Simulation summary

According to r2SCANh, Cs2Cd3OS3 [C2, no. 5] has a total magnetic moment per formula unit of 0.00 μB.